DFT results

Calculations on C5H4ClN3O2 (Pnma) with r2SCAN+rVV10 yield a conventional cell volume (Z = 4) of 619.2 Å³.
Calculations on GeSi2 (I-4m2) with MACE-MPA-0 (machine-learned potential) yield a volume of the conventional unit cell of 255.2 Å³ and a number of atoms in the cell of 12.
With r2SCAN, we obtain for BaSrTiS4 (P21/m) a volume of the conventional unit cell of 383.5 Å³ and a number of formula units Z of 2.
Calculations on HfNi2N (P4/nmm) with r2SCAN yield a unit cell volume (8 atoms) of 94.48 Å³.
Calculations on Na2NbO2N (Cmc21) with r2SCAN+rVV10 yield a conventional cell volume of 339.1 Å³ and a number of formula units Z of 4.
Calculations on SrLaAg2Ga2 (P-3m1) with LDA yield a conventional cell volume (6 atoms) of 138.9 Å³.
Calculations on Mg2Pt3O8 (R-3m) with r2SCAN yield a unit-cell volume (hexagonal axes, 39 atoms) of 457.9 Å³.
With HSE06, we obtain for TiCoSi (P-62m) a cell volume V of 112.9 Å³, a number of formula units Z of 3 and a volume per atom of 12.54 Å³.